DFT results

Crystal & Space group & Functional & Remark & Magnetic moment [μB/formula unit] \\
\hline
EuFeP$_{2}$O$_{7}$ & P$\bar{1}$ & r²SCAN+U & - & 3.00 \\
Fe$_{4}$Ga$_{2}$O$_{9}$ & C2/m & r²SCAN & - & 0.00 \\
RbPuO$_{3}$Cl & P2$_{1}$/m & r²SCAN & - & 0.00 \\
CrPb$_{2}$ & P6$_{2}$22 & AM05 & another spin order may be lower & 4.28 \\
barium zirconium selenide & P$\bar{1}$ & r²SCAN+rVV10 & - & 0.00 \\
InAsTe3 & R3m & rev-vdW-DF2 & - & 0.00 \\
CdAs & Pbca & r²SCAN+rVV10 & - & 0.00 \\
ScCr2Co & P4/nmm & r²SCAN & - & 0.00 \\
Pd2Tl6S3 & P31m & r²SCAN+rVV10 & - & 0.00 \\
K3Ta(O2)4 & I-42m & HSE & - & 0.00 \\
silicon(IV) oxide & P6$_{2}$22 & HSE & - & 0.00 \\
TlMnNpSe$_{3}$ & P2$_{1}$/m & r²SCAN+rVV10 & - & 0.00 \\